Computed values

Cs4Y3PaS8 in R-3m; r2SCAN+rVV10; energy above hull: 19 meV/atom; cohesive energy: 5.03 eV/atom; states at Fermi level: 0.45 per eV per atom; unenhanced Sommerfeld coefficient: 17.0 mJ/(mol K²); density: 4.64 g/cm³; formation energy with spin-orbit coupling: -2.054 eV/atom
NiSe2Br in C2/m; r2SCAN+rVV10; energy above hull: 97 meV/atom; cohesive energy: 3.24 eV/atom; states at Fermi level: 0.41 per eV per atom; unenhanced Sommerfeld coefficient: 3.84 mJ/(mol K²); density: 5.48 g/cm³
SnPt12Mn3 in P4/mmm; r²SCAN; energy above hull: 6 meV/atom; cohesive energy: 5.55 eV/atom; states at Fermi level: 0.70 per eV per atom; unenhanced Sommerfeld coefficient: 26.2 mJ/(mol K²); density: 17.81 g/cm³; formation energy with spin-orbit coupling: -0.450 eV/atom
Sn3Zn4Sr2Ge in P-4m2; r²SCAN; energy above hull: 16 meV/atom; cohesive energy: 2.70 eV/atom; states at Fermi level: 0.26 per eV per atom; unenhanced Sommerfeld coefficient: 6.0 mJ/(mol K²); density: 6.15 g/cm³; formation energy with spin-orbit coupling: -0.390 eV/atom
Ti2W5 in R-3m; r²SCAN; energy above hull: 17 meV/atom; cohesive energy: 7.09 eV/atom; states at Fermi level: 0.77 per eV per atom; unenhanced Sommerfeld coefficient: 12.74 mJ/(mol K²); density: 15.19 g/cm³; formation energy with spin-orbit coupling: -0.045 eV/atom
BiLa6As3P2 in C2/m; r2SCAN+rVV10; energy above hull: 34 meV/atom; cohesive energy: 5.39 eV/atom; states at Fermi level: 0.05 per eV per atom; unenhanced Sommerfeld coefficient: 1.4 mJ/(mol K²); density: 6.14 g/cm³; formation energy with spin-orbit coupling: -1.711 eV/atom
InPt5Sc6 in Cmmm; r²SCAN; energy above hull: 40 meV/atom; cohesive energy: 5.75 eV/atom; states at Fermi level: 0.56 per eV per atom; unenhanced Sommerfeld coefficient: 15.7 mJ/(mol K²); density: 10.22 g/cm³; formation energy with spin-orbit coupling: -1.146 eV/atom
PtGeTe4 in C2/m; r2SCAN+rVV10; energy above hull: 53 meV/atom; cohesive energy: 3.57 eV/atom; states at Fermi level: 0.35 per eV per atom; unenhanced Sommerfeld coefficient: 4.92 mJ/(mol K²); density: 8.26 g/cm³; formation energy with spin-orbit coupling: -0.191 eV/atom